First-principles data

compound & symmetry & case & functional & result \\
\hline
SnAu$_2$S$_3$ & Cmc2$_1$ & conduction electrons & r²SCAN with spin–orbit coupling & Seebeck coefficient at 300 K (doping 1e+18 per cm³) -528 μV/K; Seebeck coefficient at 300 K (doping 1e+19 per cm³) -332 μV/K; Seebeck coefficient at 300 K (doping 1e+20 per cm³) -158 μV/K; Seebeck coefficient at 300 K (doping 1e+21 per cm³) -47 μV/K \\
CuPtSr$_3$ & P2$_1$/m & - & r²SCAN & volume 32.8 Å³ per atom \\
CuK$_2$Br$_4$ & P4/mmm & - & HSE06 & sizes of the largest moments within atomic spheres (Cu) 0.53 μB \\
AlB2-type CaSi2 & P6/mmm & - & r²SCAN & interband ε2 (0.5 eV) 33; interband ε2 (0.75 eV) 45; interband ε2 (1 eV) 54; interband ε2 (1.25 eV) 19; interband ε2 (1.5 eV) 10; interband ε2 (2 eV) 4.1 \\
CoAgCu5 & R3m & - & SevenNet-0 (machine-learned potential) & bulk modulus 126 GPa \\
Sr$_2$OTe & P4/nmm & - & r²SCAN & volume 27.2 Å³ per atom \\
Ce$_2$SrK$_3$S$_6$ & C2/m & - & r²SCAN+rVV10 & largest spin moment within a sphere 0.56 μB \\
Hf$_2$Sn$_2$Te$_5$S$_3$ & P1, No. 1 & - & rVV10 & computed band gap 0.00 eV \\